Computed values

ordered Mg<sub>0.5</sub>Zn<sub>0.5</sub>PbSe<sub>2</sub> (P-42m, #111); LDA; wavenumber of the lowest-lying optical phonon at the Brillouin zone centre (negative if imaginary) 25.00 cm-1
ordered Mg<sub>1.5</sub>Zn<sub>0.5</sub>TiO<sub>4</sub> (R-3m, #166); rigid-ion Morse (force field) (remark: without LO-TO splitting); maximum zone-center phonon frequency (no LO-TO splitting) 828 cm-1
Sc<sub>2</sub>IrCu (P4/mmm, #123); r2SCAN; CIELAB lightness L* 71; redness (a*) 5; CIELAB b* 8; CIELAB chroma C* 9
MoSeTe (Pnnm), sheet, 1 layer; rVV10; cleaving energy 0.5 J/m2
VMo<sub>5</sub>Ge<sub>2</sub> (P-4m2, #115); r2SCAN; shortest V–Mo distance 2.43 Å; NN Mo–Mo separation 2.46 Å; shortest Mo–Ge distance 2.70 Å
V<sub>2</sub>SnC MAX phase; r²SCAN+DMFT at 600 K with a fixed double counting, paramagnetic; DMFT bandgap E<sub>g</sub> in the PM phase 0.0 eV; DMFT mass renormalization 1.24; maximum root-mean-square z component of the instantaneous local moment in DMFT 1.79 μ_B; largest dynamically screened local magnetic moment along a single axis in the paramagnetic phase (DMFT) 0.18 μ_B
AgInW2O8 (P2/c); r2SCAN; vibrational Helmholtz free energy at 50 K 67 meV per atom; vibrational Helmholtz free energy at 100 K 65 meV per atom; vibrational Helmholtz free energy at 200 K 54 meV per atom; vibrational Helmholtz free energy at 298 K 35 meV per atom; vibrational Helmholtz free energy at 600 K -59 meV per atom; vibrational Helmholtz free energy at 1000 K -237 meV per atom
La<sub>2</sub>RhPd<sub>3</sub>Sn<sub>4</sub> (P-4m2, #115); r2SCAN; ε<sub>1</sub> at 633 nm -4.9; imaginary part of the dielectric function at 633 nm 14
KBaHgSb (F-43m); r2SCAN; volume 36 Å3/atom
Na<sub>3</sub>MnCr<sub>3</sub>S<sub>8</sub> (R-3m, #166); r2SCAN; E above hull 0.0 meV per atom; E<sub>coh</sub> 3.88 eV per atom; mass density 3.16 g/cm3
LaRu2SiAs (I4mm), at 6 GPa; MS-PBEl; density of states N(E) averaged over approximately E<sub>F</sub> ± 0.2 eV 0.409 states/eV per atom
ordered ZnTe<sub>0.5</sub>Se<sub>0.5</sub> (R3m, #160); AMSET without the carriers' screening of phonons (r²SCAN's bands fitted to HSE06's, with spin-orbit coupling); electron mobility at n = 10¹⁹ cm⁻³ and 900 K (AMSET) 76 cm²/Vs
Ba<sub>2</sub>MgBi<sub>2</sub> (Cmc2<sub>1</sub>, #36), Al on the Mg site (AlMg), in the growth that favours it most; r²SCAN+rVV10 with HSE06 band edges; formation energy with the Fermi level at midgap 0.37 eV
Ca2LaAg4 (Immm); r2SCAN; per-atom electron population of the occupied La(5d) states 2.2; mean energy of the filled lanthanum 5d states measured from the Fermi level -2.07 eV; per-atom electron population of the occupied La(4f) states 0.1; mean energy of the filled lanthanum 4f states measured from the Fermi level -1.76 eV; per-atom electron population of the occupied Ag(4d) states 9.8; mean energy of the filled silver 4d states measured from the Fermi level -5.13 eV
BaLaInO<sub>4</sub> (P2<sub>1</sub>/c, #14); HSE06; computed minimum direct band gap 4.30 eV; computed band gap with SOC 4.22 eV
MoO<sub>2</sub>Te (P-1, #2), at 300 K; r²SCAN+U; phonon frequency below which 50% of the heat is carried 78 cm-1; phonon frequency below which 90% of the heat is carried 211 cm-1
MgNi<sub>6</sub>Ge<sub>6</sub> (P6/mmm, #191); r2SCAN; relative change in cell parameter a (%) for a relative volume change of 1% 0.40; percent change in lattice parameter c per 1% change in volume 0.20
C<sub>3</sub>H<sub>7</sub>ClN<sub>6</sub> (C2/m, #12); r²SCAN+rVV10; m<sub>e</sub>* (DOS) 3.7 mₑ; CB effective density of states at 300 K 1.8e+20 cm^-3; CB1–CB2 separation 0.02 eV; m<sub>h</sub> 5.9 mₑ; hole DOS effective mass 5.5 mₑ; effective DOS N<sub>v</sub> (T = 300 K) 3.2e+20 cm^-3
YMnC<sub>2</sub> (Cmcm, #63); r2SCAN; modulus of rigidity 118 GPa; E 289 GPa; Poisson ratio (ν) 0.22; mass density 5.74 g/cm3; bulk modulus 169 GPa; elastic anisotropy index Aᵁ 0.74
ordered AgTe<sub>0.5</sub>Se<sub>0.5</sub>S (Cc, #9); r²SCAN+rVV10; centroid of the occupied Se 4p PDOS (E<sub>VBM</sub> = 0) -2.71 eV; per-atom electron population of the occupied S(3p) states 4.7; centroid of the occupied S 3p PDOS (E<sub>VBM</sub> = 0) -3.23 eV
Ag<sub>3</sub>(PF<sub>6</sub>)Cl<sub>2</sub> (C2/m, #12); r2SCAN; shortest P–F distance 1.61 Å; shortest Ag–Cl distance 2.47 Å
SnSb<sub>2</sub>Te<sub>4</sub> (R-3m, #166); r²SCAN with spin–orbit coupling (remark: The undoped crystal's own electrons and holes change the coefficient by 10 μV/K or more up to 10¹⁸ per cm³ at 300 K, up to 10¹⁹ at 600 K and up to 10²⁰ at 900 K, and the second set's often at heavier doping and lower temperature too. Those values hang on the gap, and on giving electrons and holes the same relaxation time. r2SCAN usually makes a gap too narrow. HSE06 gives these bands a gap of 0.12 eV); intrinsic a-axis thermopower at 600 K 68 μV K⁻¹; intrinsic Seebeck coefficient along the c axis at 600 K 322 μV K⁻¹; intrinsic Seebeck coefficient along the c axis at 900 K 230 μV K⁻¹
chalcopyrite AgGaSe2 (I-42d); r2SCAN; mass density 5.60 g/cm3; energy above the lowest-energy combination of other phases -39 meV per atom; E<sub>coh</sub> 3.23 eV per atom [experiment: density = 5.71 g/cm³ (single crystal), cohesive energy = 3.651 eV per atom (mass spectrometry)]
CsBi (P2<sub>1</sub>/c, #14); r²SCAN+rVV10; mass density 5.89 g/cm3; energy above the lowest-energy combination of other phases -43 meV per atom; E<sub>coh</sub> 2.20 eV per atom
LaNiN (P4<sub>2</sub>/mmc, #131); r2SCAN; average partial charge on lanthanum by Bader partitioning 1.65 e; average partial charge on nickel by Bader partitioning -0.08 e; average partial charge on nitrogen by Bader partitioning -1.57 e
YSbTe (P4/nmm, #129); r²SCAN+rVV10; modulus of rigidity 33 GPa; E 84 GPa
ZnTi<sub>4</sub>N<sub>3</sub> (P6<sub>3</sub>/mmc, #194); r2SCAN; T<sub>c</sub> (μ* = 0.10) 6.6 K; T<sub>c</sub> (μ* = 0.16) 3.4 K
amorphous Si<sub>28.9</sub>Mg<sub>13.6</sub>O<sub>29.9</sub>N<sub>27.6</sub>; r²SCAN+rVV10 (remark: a learned potential made the glass; this method failed its lab check; its conductivities tend to be low); κ<sub>AF</sub> at 100 K 0.496 W/m-K; κ<sub>AF</sub> at 150 K 0.764 W/m-K; κ<sub>AF</sub> at 200 K 0.959 W/m-K; κ<sub>AF</sub> at 250 K 1.10 W/m-K; κ<sub>AF</sub> at 400 K 1.34 W/m-K; κ<sub>AF</sub> at 500 K 1.42 W/m-K
BaHf<sub>2</sub>CuAs<sub>4</sub> (Cmcm, #63); r2SCAN; mean imaginary dielectric constant ε₂ due to interband transitions at wavelengths of 800 to 2500 nm 13
ordered AgInTe<sub>1.5</sub>Se<sub>0.5</sub> (C2, #5); r²SCAN+rVV10; E(VB) − E(VB−1) 0.04 eV
Pb<sub>5</sub>SnSe<sub>6</sub> (P-3m1, #164); GFN1-xTB (tight binding); volume 25 Å3/atom
Sc<sub>2</sub>Mg<sub>2</sub>PdPt<sub>2</sub>Zn (P-4m2, #115), (100) surface, terminated by ScMgPdPt over ScMgPtZn and, on the other side, terminated by ScMgPtZn over ScMgPdPt; r2SCAN; average surface energy 1.28 J/m2; mean tensile surface stress τ (in-plane average) 1.5 N/m